Simulation summary

DFT (r2SCAN) run on Ca2AuGa4Al3 [P-4m2] finished: bare Drude plasma energy = 4.81 eV, smallest principal Drude plasma energy ħω_p = 2.21 eV, energy of the lowest-lying plasmon = 13.56 eV, solar absorptivity of the opaque material = 38 %, light transmittance τv of a 10 nm layer = 17 %, hyperbolic bandwidth = 0.30 eV
DFT (r2SCAN) run on Rh4IrGa5 [P4/mmm] finished: bare Drude plasma energy = 4.86 eV, smallest principal Drude plasma energy ħω_p = 4.53 eV, energy of the lowest-lying plasmon = 19.53 eV, solar absorptivity of the opaque material = 47 %, light transmittance τv of a 10 nm layer = 27 %, hyperbolic bandwidth = 0.00 eV
DFT (r2SCAN) run on ErTiGe [P4/nmm] finished: bare Drude plasma energy = 2.82 eV, smallest principal Drude plasma energy ħω_p = 1.63 eV, energy of the lowest-lying plasmon = 15.92 eV, solar absorptivity of the opaque material = 52 %, light transmittance τv of a 10 nm layer = 25 %, hyperbolic bandwidth = 0.00 eV
DFT (r2SCAN) run on MnAu3Zn4 [I4/mmm] finished: bare Drude plasma energy = 7.20 eV, smallest principal Drude plasma energy ħω_p = 6.41 eV, energy of the lowest-lying plasmon = 11.48 eV, localised surface plasmon Q factor (−ε1/ε2) for 633 nm light = 0.29, solar absorptivity of the opaque material = 31 %, light transmittance τv of a 10 nm layer = 22 %